First-principles data

At the r2SCAN level, In2AlPSb2 (space group I-4m2, tetragonal) shows a V/N of 30.0 A^3/atom.
At the r2SCAN+rVV10 level, Zr2OSe3 (space group P21/m, monoclinic) shows a theoretical density of 5.98 g/cc, an energy relative to competing phases of 103 meV atom⁻¹ and an E_coh of 5.84 eV per atom.
According to r2SCAN with independent particles and HSE06's gap, at 589 nm, Zn4Ga4Mo3O16 (space group P63mc, hexagonal) has a birefringence at 589 nm (if below the direct band gap) of 0.327 and an index of refraction at λ = 589 nm (if hν is below the direct bandgap) of 2.40.
At the r2SCAN level, LaSeS (space group Immm, orthorhombic) shows a magnetic moment per atom of 0.00 μB per atom.